DFT results

SnTe4Zr (#36) | r2SCAN+D3(BJ) | electron band mass: 0.37 m₀
AgAsO4Sr (#63) | r2SCAN+D3(BJ)-ATM | electron band mass: 0.37 m₀
HfMnO6Sr2 (#123) | r2SCAN+U | electron band mass: 0.42 m₀
GaO6PrTe (#163) | r2SCAN | electron band mass: 0.50 m₀
Li7VN4 (P42/nmc) | r2SCAN | electron band mass: 1.90 m₀
cubic double perovskite AlNbO6Sr2, +0.75% biaxial strain in the (111) plane | HISS (remark: doubtful: the result may have an error that comes from the set-up or the analysis) | electron band mass: 0.89 m₀
Al6AsP5 (#156) | MS2 | electron band mass: 0.33 m₀
CdF16H4Sb2 (#2) | r2SCAN+rVV10 | electron band mass: 0.78 m₀
AlAsO4 (#141) | r2SCAN | electron band mass: 0.35 m₀
Ag2Cl6NaY (#146), at 6 GPa | HSE06 | electron band mass: 0.43 m₀
Ca3O6W (#14), +1.5% biaxial strain in the (100) plane, other dimensions held | r2SCAN | electron band mass: 1.18 m₀
SiHF3 (P63), at 8 GPa | r2SCAN+rVV10 (remark: doubtful) | electron band mass: 2.59 m₀
LuRbTe2 (#166) | r2SCAN | electron band mass: 0.46 m₀
KTl2InBr6 (R-3) | r2SCAN+rVV10 | electron band mass: 2.20 m₀
AsCaGaO (#186) | r2SCAN+D4 | electron band mass: 0.29 m₀
Al2In2Se3Sr2Te5 (#1) | r2SCAN | electron band mass: 0.26 m₀
YAgS2 (P-421m) | r2SCAN | electron band mass: 0.53 m₀
PmPrS4Tl2 (#10) | r2SCAN+rVV10 | electron band mass: 0.94 m₀
AsCsNa2 (#225) | r2SCAN | electron band mass: 0.13 m₀
ordered SbTe0.5S2.5 (#63) | r2SCAN+rVV10 | electron band mass: 0.14 m₀
CaSe4W (#88) | PBEsol | electron band mass: 0.76 m₀
CdCu2Ga2S6Zn (#1), +2.4% biaxial strain in the (001) plane | r2SCAN+D3(BJ) | electron band mass: 0.16 m₀
As2Ba2O8Pb (#166) | r2SCAN | electron band mass: 0.97 m₀
AsGePZn (#9) | PBEsol (remark: doubtful) | electron band mass: 0.06 m₀
SbSiTe3 (#148) | r2SCAN+rVV10 | electron band mass: 0.16 m₀
BrH6N2Na (#15) | r2SCAN+rVV10 | electron band mass: 0.44 m₀
F8RbTl2 (#12) | r2SCAN | electron band mass: 2.40 m₀
Cd2Mg2SeTe3 (#5) | r2SCAN+rVV10 | electron band mass: 0.17 m₀
Ag2WO4 (Pnnm) | r2SCAN | electron band mass: 0.88 m₀
Br2Eu2Te (#166) | r2SCAN+rVV10 | electron band mass: 0.55 m₀
GdKTe4 (#125) | r2SCAN+rVV10 | electron band mass: 0.75 m₀
Ce4N2Se3 (#62) | r2SCAN | electron band mass: 2.50 m₀